Computed values

MoNi5Pt6 (Cmmm), neutral Pt_{Ni} (site 3 of 3), relative to the pure elements, supercell of 36 atoms by r2SCAN+rVV10 → E_f 0.2 eV
Ca3LaZn8 (P3), neutral Zn vacancy (site 1 of 4), 36-atom cell, from the pure elements by r2SCAN+SOC (remark: doubtful: it includes the strain energy of another functional's geometry) → E_f 1.6 eV
SrAcRh (Pnma), neutral Sr vacancy, Sr-rich by DFT-r2SCAN → E_f 0.8 eV
AlIn2 (Fddd), neutral Vac_{In} (13-fold site), supercell size: 36 atoms, chemical potential limit: In-rich by DFT-HSE06 (remark: doubtful: it includes the strain energy of another functional's geometry) → E_f 0.5 eV
MoN (P63/mmc), neutral Vac_{Mo} (site 1 of 2), supercell size: 32 atoms, chemical potential limit: N-rich by DFT-r2SCAN → E_f 0.1 eV
InNi6Sb (P-6m2), neutral In_{Ni} (site 2 of 2), relative to the pure elements, supercell of 24 atoms by DFT-r2SCAN → E_f 1.2 eV
CoMg2N2 (Cmme), neutral Vac_{Mg}, Mg-rich by r2SCAN+rVV10 → E_f 5.3 eV
MgSe4Zn3 (I-42m), neutral Vac_{Se}, Se-rich by r2SCAN+rVV10 → E_f 3.9 eV